Simulation summary

Within r2SCAN, the (011) surface of orthorhombic NbReSi in Ima2, No. 46 (2 Nb termination above 2 Si and, on the other side, Nb termination above Nb and 2 Si) is found to have an average surface energy of the two slab faces of 2.94 J/m2 and an average isotropic surface stress (positive = tensile) of 4.1 N/m.
The (101) surface of tetragonal LaRh2Si2N in I4/mmm, No. 139 (Rh termination above Si and, on the other side, La termination above Rh) was studied in r2SCAN, where its average surface energy of the two slab faces equals 1.90 J/m2 and its average isotropic surface stress (positive = tensile) equals 0.8 N/m.
Within r2SCAN, the (100) surface of tetragonal ErCu4Al8 in I4/mmm, No. 139 (a half-occupied layer of Al termination above Al and 4 Cu and, on the other side, a half-occupied layer of Al termination above ErAl4) is found to have an average surface energy of the two slab faces of 1.19 J/m2 and an average isotropic surface stress (positive = tensile) of 2.4 N/m.
The (001) surface of tetragonal SrMg2PtAu in I4mm, No. 107 (a half-occupied layer of Au termination above Sr and, on the other side, a half-occupied layer of Au termination above 2 Mg) was studied in r2SCAN, where its average surface energy of the two slab faces equals 0.93 J/m2 and its average isotropic surface stress (positive = tensile) equals 0.4 N/m.
The (110) surface of tetragonal Mo5Ge3 in I4/mcm, No. 140 (2 Ge termination above 2 Mo and, on the other side, 2 Mo termination above Ge) was studied in r2SCAN, where its average surface energy of the two slab faces equals 1.87 J/m2 and its average isotropic surface stress (positive = tensile) equals 2.5 N/m.
Within r2SCAN, the (001) surface of tetragonal YbRh2Ge2 in I4/mmm, No. 139 (Yb termination above Ge and, on the other side, Ge termination above 2 Rh) is found to have an average surface energy of the two slab faces of 1.21 J/m2 and an average isotropic surface stress (positive = tensile) of 0.1 N/m.
Within r2SCAN, the (10-11) surface of rhombohedral Mg2Ni3Rh in R-3m, No. 166 (Ni termination above Mg and, on the other side, Mg termination above Ni2Rh) is found to have an average surface energy of the two slab faces of 1.83 J/m2 and an average isotropic surface stress (positive = tensile) of 1.5 N/m.
Within r²SCAN+rVV10, the (111) surface of cubic Ba3InO in Pm-3m, No. 221 (O termination above Ba3In and, on the other side, Ba3In termination above O) is found to have an average surface energy of the two slab faces of 0.74 J/m2 and an average isotropic surface stress (positive = tensile) of -0.2 N/m.
The (010) surface of Rb3Au7 in Cmmm (ending in 2 Au over Rb and, on the other side, ending in Rb over 2 Au) was studied in r2SCAN, where its average surface energy of the two slab faces equals 0.51 J/m2 and its average isotropic surface stress (positive = tensile) equals 0.7 N/m.
Within r2SCAN, the (100) surface of orthorhombic HfFeP in Pnma, No. 62 (a half-occupied layer of Hf termination above Hf and, on the other side, a half-occupied layer of Hf termination above Fe) is found to have an average surface energy of the two slab faces of 2.39 J/m2 and an average isotropic surface stress (positive = tensile) of 0.9 N/m.
Within r²SCAN+rVV10, the (001) surface of triclinic C14H14CoN2O8 in P-1, No. 2 (a half-occupied layer of O termination above H and Co and, on the other side, a half-occupied layer of O termination above H) is found to have an average surface energy of the two slab faces of 0.59 J/m2 and an average isotropic surface stress (positive = tensile) of 0.0 N/m.
Within r2SCAN, the (100) surface of SrMg4Pd in Pmma (ending in Mg over Mg and SrMgPd and, on the other side, ending in Mg over SrMgPd) is found to have an average surface energy of the two slab faces of 0.81 J/m2 and an average isotropic surface stress (positive = tensile) of 0.3 N/m.
The (0001) surface of SrAlGe in P-6m2 (ending in AlGe over Sr and, on the other side, ending in Sr over AlGe) was studied in r2SCAN, where its average surface energy of the two slab faces equals 0.87 J/m2 and its average isotropic surface stress (positive = tensile) equals 1.1 N/m.
Within r2SCAN, the (100) surface of HfFeSi in Pnma (ending in Hf over half a plane of Hf and Fe and, on the other side, ending in half a plane of Hf over Fe) is found to have an average surface energy of the two slab faces of 2.91 J/m2 and an average isotropic surface stress (positive = tensile) of 1.6 N/m.
The (101) surface of AgGaTe2 in I-42d (ending in Te over Ga and, on the other side, ending in Ag over Te) was studied in r²SCAN+rVV10, where its average surface energy of the two slab faces equals 0.43 J/m2 and its average isotropic surface stress (positive = tensile) equals 0.1 N/m.
The (10-11) surface of rhombohedral HgInPSe in R3m, No. 160 (Se termination above In and, on the other side, Hg termination above P) was studied in r²SCAN+rVV10, where its average surface energy of the two slab faces equals 0.67 J/m2 and its average isotropic surface stress (positive = tensile) equals 0.4 N/m.